{"compound": "SnIrTe", "space_group": "P2_1/c, no. 14", "method": "r2SCAN meta-GGA", "unit cell volume [Å³]": 272.4, "number of formula units Z": 4}